We ran perturbation theory (r2SCAN) on YNbNi2Sn2 (R3m) and found that its ε∞ used in AMSET is 21.6.

We ran perturbation theory (r2SCAN) on K5AuI4 (I4/mmm) and found that its ε∞ used in AMSET is 3.0.

When Te2Se3Br (P-1) is calculated with perturbation theory (r2SCAN), the ε∞ used in AMSET is 11.3.